Calculated properties

In2 O5 Sn1 [Cmcm, No. 63] was studied in DFT-r2SCAN, where its heat capacity at constant volume (50 K) equals 26.4 J/(mol K), its heat capacity at constant volume (100 K) equals 69.6 J/(mol K), its heat capacity at constant volume (200 K) equals 125.6 J/(mol K), its heat capacity at constant volume (298 K) equals 155.2 J/(mol K), its heat capacity at constant volume (600 K) equals 185.6 J/(mol K) and its heat capacity at constant volume (1000 K) equals 194.4 J/(mol K).